Q: What does r2SCAN give for tetragonal V2SiO5 (space group I41/amd, No. 141)?
A: The modulus of rigidity (G) is 72 GPa and the E is 194 GPa.